Computed values

At the r2SCAN level, Al2Zr3Te8Cl2 (#164) shows a calculated energy gap of 0.00 eV.

At the PBE level, Gd3CHSe2 (#194) shows a theoretical density of 7.81 g/cm³, an E_hull (compound itself excluded from the hull) of 21 meV per atom and an E_coh of 5.02 eV atom⁻¹.

At the r2SCAN level, the Pd-Zn compound Pd2Zn (#62) shows a theoretical density of 10.75 g/cm³, an E_hull (compound itself excluded from the hull) of -25 meV per atom, an E_coh of 3.70 eV atom⁻¹ and a density of states at the Fermi energy of 0.23 per eV per atom.

According to PBE+D3(BJ), a sheet of gallium sulfide GaS (two layers, parallel, S over a hollow) has an interlayer binding energy of the bilayer of 0.279 J/m^2.